Compound	Space group	Case	Theory	Remark	Result
Ge3Si	I-42d	(114) surface	DFT (r2SCAN)	may be polar	surface energy σ 1.3 J/m2
Nb$_3$Te$_4$	P6$_3$/m	substitutional sodium on the niobium site, 1 in every 18 substituted	DFT-LDA	doubtful: it includes the strain energy of another functional's geometry	substitution energy E$_{sub}$ 0.8 eV
triclinic CsF8ScSn2	P-1	-	DFT (r2SCAN)	-	distance to the convex hull 46 meV atom⁻¹; cohesive energy (E$_{coh}$) 4.64 eV atom⁻¹; ρ 4.08 g/cm3; ΔE$_f$ with SOC -3.109 eV atom⁻¹
TiN(100)/RbErO$_2$(0001) junction	-	-	r²SCAN+rVV10	-	shortest nearest-neighbour distance across the interface 3.54 angstrom; interface dipole (ID) 1.42 eV
Pt$_2$MnSc	I4/mmm	(1 0 0)-oriented surface, film thickness 4.1 Å	DFT (r2SCAN)	-	magnetization M 1.2 μB per atom
YBaKSi$_2$O$_7$	P2$_1$/c	substitutional praseodymium on the yttrium site, at the allowed chemical potentials that minimize its formation energy	r²SCAN with HSE06 band edges	-	formation energy (E$_F$ = E$_g$/2) 0.18 eV
BaTb2S4	Pnma	Tb on Ba's site	r²SCAN+rVV10 with HSE06 band edges	4f levels left out	(+/0) CTL above the VBM 2.55 eV; (+/0) CTL below the CBM 0.03 eV
NbTa$_5$C$_6$	C2/m	-	DFT (r2SCAN)	-	V$_{zz}$ at the Nb nucleus -0.17 ×10²¹ V/m²; η$_Q$(Nb) 0.75; Nb quadrupolar coupling magnitude 1.35 MHz; highest nuclear quadrupole resonance frequency of niobium 0.215 MHz
C6H8FeN8O2S2	C2/c	-	r²SCAN+rVV10	-	saturation magnetic polarisation J$_s$ 0.16 T
Hg$_2$SeS	I-42d	conduction electrons	r²SCAN with spin–orbit coupling	The undoped crystal's own electrons and holes change the coefficient by 10 μV/K or more up to 10¹⁸ per cm³ at 300 K, up to 10¹⁹ at 600 K and up to 10¹⁹ at 900 K, and the second set's often at heavier doping and lower temperature too. Those values hang on the gap, and on giving electrons and holes the same relaxation time. r2SCAN can close a real gap. HSE06 gives these bands a gap of 0.01 eV	maximum PF/τ at 300 K 0.79 ×10¹⁰ W/(m K² s); maximum PF/τ at 600 K 2.4 ×10¹⁰ W/(m K² s); maximum PF/τ at 900 K 4.9 ×10¹⁰ W/(m K² s)
GaNi$_2$Mg	P4/mmm	-	DFT (r2SCAN)	-	volume-normalised absorption cross-section of a small spherical particle in water over 400–700 nm 22 μm²/μm³; volume-normalised absorption cross-section of a small spherical particle in water over 700–1350 nm 8.1 μm²/μm³
NbTa$_3$Ti$_4$Gd$_4$Ca$_4$O$_{28}$	P2/m	-	DFT (r2SCAN)	-	G 106 GPa; Young's modulus of elasticity 265 GPa
SnCrCdS$_4$	Imma	-	DFT (r2SCAN)	-	V$_{zz}$ at the Sn nucleus -3.30 ×10²¹ V/m²; η$_Q$(Sn) 0.53
β-LaSc$_3$B$_4$O$_{12}$	R32	(10-11)-oriented surface, outermost layer O, subsurface O and B, from the bulk band edges	hybrid DFT (HSE06)	-	E$_{vac}$ − E$_{VBM}$ 7.6 eV
KYbS$_2$O$_8$	P-1	-	r²SCAN shifted to the HSE06 gap	-	static index of refraction (electronic only) 1.61; optical dielectric constant 2.60; index of refraction at 589 nm 1.63; Δn(λ → ∞) 0.041; birefringence (λ = 589 nm) 0.048; Abbe no. 47
K$_5$IBr$_4$	I4/mmm	-	r²SCAN+rVV10	-	d$_{NN}$(K–Br) 3.24 angstrom; d$_{NN}$(K–I) 3.33 angstrom